Calculated properties

La2Ba2O2S3 (space group C2/m, monoclinic) by DFT-PBEsol (remark: doubtful: it relaxed to a cell whose proportions differ from the given one's by over 8%) → calculated band gap Eg 2.14 eV